Fe2 Mg1 O4 [C2/m, No. 12] | r2SCAN+U | total magnetic moment per atom 0.00 Bohr magnetons per atom; vs experiment: Fe2 Mg1 O4 (spinel, Fd-3m): saturation moment per atom = 0.157 μB (0 K)
As2 Co2 Mn1 [I4/mmm, No. 139] | r2SCAN+rVV10 | total magnetic moment per atom 0.00 Bohr magnetons per atom
Fe1 Ga1 Ni2 [P4/mmm, No. 123] | DFT-r2SCAN | total magnetic moment per atom 0.98 Bohr magnetons per atom; vs experiment: Fe1 Ga1 Ni2 (orthorhombic martensite): saturation moment per atom = 0.792 μB (5 K)
FeCoGa [P3m1] | DFT-r2SCAN | total magnetic moment per atom 1.13 Bohr magnetons per atom
pyrochlore Lu2V2O7 [Fd-3m] | DFT-r2SCAN | total magnetic moment per atom 0.18 Bohr magnetons per atom; vs experiment: saturation moment per atom = 0.169 μB (pyrochlore, 4.2 K)
GdUIr2 [P21/m] | DFT-r2SCAN | total magnetic moment per atom 2.25 Bohr magnetons per atom
B1 Be1 Ir2 Sr1 [P4/mmm, No. 123] | DFT-r2SCAN | total magnetic moment per atom 0.00 Bohr magnetons per atom
La5 Mg2 Mn3 O15 [P$\bar{1}$, No. 2] | r2SCAN+U | total magnetic moment per atom 0.00 Bohr magnetons per atom
Cu2 Ni2 Ti1 [I4/mmm, No. 139] | DFT-PBEsol | total magnetic moment per atom 0.03 Bohr magnetons per atom
Co1 Ni1 [P4/nmm, No. 129] | DFT-PBEsol | total magnetic moment per atom 1.13 Bohr magnetons per atom; vs experiment: Co1 Ni1 (Fm-3m): saturation moment per atom = 1.2 μB (extrapolated to 0 K and infinite field, magnetic induction)
Zr3TeO8 [P-1] | DFT-r2SCAN | total magnetic moment per atom 0.00 Bohr magnetons per atom
CaAuF6 [P-1] | DFT-r2SCAN | total magnetic moment per atom 0.00 Bohr magnetons per atom
Li2 O9 Ti4 [P$\bar{3}$c1, No. 165] | r2SCANh | total magnetic moment per atom 0.00 Bohr magnetons per atom
Cu1 Ni1 O2 [C2/m, No. 12], -0.5% biaxial strain in the (001) plane | DFT-r2SCAN (remark: doubtful) | total magnetic moment per atom 0.25 Bohr magnetons per atom
Si1 Zn4 [R$\bar{3}$m, No. 166] | DFT-r2SCAN | total magnetic moment per atom 0.00 Bohr magnetons per atom
Ge1 Ni1 Rh1 Ti1 [I$\bar{4}$m2, No. 119] | DFT-r2SCAN | total magnetic moment per atom 0.25 Bohr magnetons per atom